Simulation summary

When CaLa2Ga6 in P6/mmm is calculated with DFT-r2SCAN, the theoretical density is 5.75 g/cm3, the energy above the convex hull of competing phases is 11 meV per atom, the cohesive energy per atom is 3.73 eV atom⁻¹ and the DOS at E_F is 0.46 per eV per atom.

We ran r2SCAN+rVV10 on AgPS3 in C2/m and found that its theoretical density is 3.72 g/cm3, its energy above the convex hull of competing phases is -1 meV per atom and its cohesive energy per atom is 3.43 eV atom⁻¹.

When non-crystalline AlMgOx (Al:Mg = 51:49) is calculated with r2SCAN+rVV10 (remark: a learned potential made the glass), the mass per unit volume is 2.99 g/cm3.

When non-crystalline SiBOx (Si:B = 65:35) is calculated with r2SCAN+rVV10 (remark: a learned potential made the glass), the mass per unit volume is 2.08 g/cm3.

When Au3Zn2Al in Cmmm is calculated with DFT-r2SCAN, the theoretical density is 13.16 g/cm3 and the mean distance to the closest neighbouring atom is 2.711 angstrom.

When In2TiC in P4/nmm is calculated with DFT-r2SCAN, the theoretical density is 6.50 g/cm3, the energy above the convex hull of competing phases is 146 meV per atom, the cohesive energy per atom is 4.62 eV atom⁻¹ and the DOS at E_F is 0.26 per eV per atom.

We ran r2SCAN+rVV10 on amorphous Hf51Zr39Ti10 oxide (remark: a learned potential made the glass) and found that its density (d) is 7.359 g/cm3, its modulus of elasticity in tension is 135.603 GPa, its average cation coordination number is 6.390, its average bond length d_avg is 2.106 angstrom and its ΔE_f is -3.650 eV atom⁻¹.

When Cr2Ti in Fd-3m is calculated with DFT-r2SCAN, the theoretical density is 6.35 g/cm3, the energy above the convex hull of competing phases is 80 meV per atom, the cohesive energy per atom is 3.79 eV atom⁻¹ and the DOS at E_F is 0.46 per eV per atom.

We ran DFT-r2SCAN on AlCoRh2 in Fm-3m and found that its theoretical density is 9.32 g/cm3, its energy above the convex hull of competing phases is 55 meV per atom and its cohesive energy per atom is 5.34 eV atom⁻¹.

When Ta4Ti2SrN10 in Cm is calculated with DFT-r2SCAN, the theoretical density is 8.20 g/cm3, the energy above the convex hull of competing phases is 51 meV per atom and the cohesive energy per atom is 6.68 eV atom⁻¹.

We ran DFT-PBEsol on Cu3Au in Pmm2 and found that its theoretical density is 12.44 g/cm3, its mean distance to the closest neighbouring atom is 2.568 angstrom, its a is 2.683 angstrom, its b lattice parameter is 4.264 angstrom, its length of lattice vector c is 4.523 angstrom and its mean bond length between the Cu site and its 12 nearest neighbours is 2.632 angstrom.

We ran r2SCAN+rVV10 on TiCuTeO5 in P2_1/c and found that its theoretical density is 5.75 g/cm3 and its cohesive energy per atom is 5.07 eV atom⁻¹.

When Co3CrTa2 in R-3m is calculated with DFT-r2SCAN, the theoretical density is 12.5 g/cm3.

We ran r2SCAN+rVV10 on non-crystalline AlTaTiOx (Al:Ta:Ti = 70:24:6) (remark: a learned potential made the glass) and found that its mass per unit volume is 4.89 g/cm3.

We ran DFT-r2SCAN on Al2Zn2HgNb2Si2 in Cmcm and found that its theoretical density is 7.04 g/cm3, its energy above the convex hull of competing phases is 88 meV per atom, its cohesive energy per atom is 3.91 eV atom⁻¹ and its DOS at E_F is 0.29 per eV per atom.

We ran DFT-r2SCAN on calcium metatantalate in Pbcn and found that its theoretical density is 7.28 g/cm3, its energy above the convex hull of competing phases is 22 meV per atom and its cohesive energy per atom is 7.16 eV atom⁻¹.